When Tl2MgF8 in C2/m is calculated with DFT (r2SCAN), the mean Bader basin volume (Tl) is 14.0 Å³, the mean Bader basin volume (Mg) is 4.5 Å³ and the mean Bader basin volume (F) is 13.9 Å³.
We ran DFT (r2SCAN) on ordered ZnTe0.75Se0.25 in #31 and found that its energy of formation is -0.62 eV per atom.
We ran DFT (r2SCAN) on Rb2BaOsO6 in #148 and found that its electrons per atom (filled shells, Rb 4p) is 6.0, its band centre from the valence band top (filled shells, Rb 4p) is -9.42 eV, its electrons per atom (filled shells, Ba 5p) is 5.8, its band centre from the valence band top (filled shells, Ba 5p) is -10.47 eV, its electrons per atom (filled shells, Os 5d) is 4.6 and its band centre from the valence band top (filled shells, Os 5d) is -5.28 eV.
When PtZn8 in #139 (biaxial ε∥ = +2%, (001) plane) is calculated with DFT (r2SCAN), the lattice constant a is 8.327 Å, the lattice constant c is 3.694 Å, the density is 9.312 g/cm³, the mean distance to the nearest neighbour is 2.694 Å, the shortest distance from Zn to its first shell of neighbours is 2.694 Å and the longest distance from Zn to its first shell of neighbours is 2.779 Å.
We ran DFT (r2SCAN) on CaGaP (210) in #62 and found that its work function is 3.54 eV.
We ran DFT (r2SCAN) on Hf3GaC in #63 and found that its mean interband ε2 from 800 to 2500 nm is 16.
We ran DFT (r2SCAN) on Hf2V2O8(SO4) in Cc and found that its field gradient Vzz (S) is -1.08 ×10²¹ V/m², its field gradient's asymmetry (S) is 0.97, its quadrupole coupling size (S) is 1.81 MHz and its highest NQR line (S) is 1.04 MHz.
When KCuUSe3 in #63 is calculated with r²SCAN+rVV10, the mean Bader charge (K) is 0.82 e, the mean Bader charge (Cu) is 0.32 e, the mean Bader charge (U) is 1.95 e and the mean Bader charge (Se) is -1.03 e.
When zirconium(IV) telluride in #166 (biaxial ε∥ = -0.5%, (0001) plane) is calculated with rVV10 (remark: without LO-TO splitting), the top optical phonon is 202 cm⁻¹.
When sulfur replacing oxygen (S_O) in bixbyite diindium trioxide (growth conditions giving the lowest defect formation energy) is calculated with r²SCAN with HSE06 band edges (remark: further charges may be stable), the formation energy with Fermi level at valence band top (charge +4) is -3.42 eV.
When weberite (Na2MgAlF7) is calculated with DFT (r2SCAN), the electronic permittivity is 1.85, the refractive index is 1.36, the birefringence is 0.003, the reflectance below the gap is 0.023, the electronic polarisability is 6.77 Å³ per formula unit and the highest polar longitudinal frequency is 727 cm-1. Measurements on it find a refractive index of 1.346 (weberite, at 589 nm, least principal value).
When a SrZrO3/PbSnO3 heterostructure, (001) orientation, at the in-plane lattice constant of PbSnO3 is calculated with a dielectric-dependent hybrid with spin–orbit coupling (remark: this method failed a lab check: barrier for electrons), the electron barrier from the first layer into the second is -1.87 eV.